Calculated properties

formula	space group	method	remark	result
monoclinic C6H3Ag2ClO4S	P21/c, No. 14	r²SCAN+rVV10	-	layer thickness between outermost atomic planes 11.18 Å; bulk interlayer spacing 11.68 Å; closest atomic contact between neighboring layers 2.68 Å
PbTe	Cmcm	r²SCAN+rVV10	-	layer thickness between outermost atomic planes 3.27 Å; bulk interlayer spacing 6.35 Å; closest atomic contact between neighboring layers 4.03 Å
rhombohedral Nb2CSb2	R-3m, No. 166	r²SCAN+rVV10	-	layer thickness between outermost atomic planes 6.95 Å; relaxation strain of the exfoliated layer 0.0 %; bulk interlayer spacing 10.85 Å; closest atomic contact between neighboring layers 4.32 Å
orthorhombic TaNiSe3	Ama2, No. 40	r²SCAN+rVV10	-	layer thickness between outermost atomic planes 7.89 Å; bulk interlayer spacing 10.80 Å; closest atomic contact between neighboring layers 3.45 Å
CsNaO	P4/nmm	r²SCAN+rVV10	The free layer's ionisation energy lies outside the usual range, so it may be wrong	layer thickness between outermost atomic planes 5.37 Å; relaxation strain of the exfoliated layer -1.3 %; bulk interlayer spacing 8.03 Å; closest atomic contact between neighboring layers 3.94 Å
InRhF6	C2/m	r²SCAN+rVV10	-	layer thickness between outermost atomic planes 2.57 Å; bulk interlayer spacing 4.04 Å; closest atomic contact between neighboring layers 2.77 Å
rhombohedral Sn2SeI2	R-3m, No. 166	r²SCAN+rVV10	-	layer thickness between outermost atomic planes 7.22 Å; relaxation strain of the exfoliated layer 0.0 %; bulk interlayer spacing 10.53 Å; closest atomic contact between neighboring layers 4.17 Å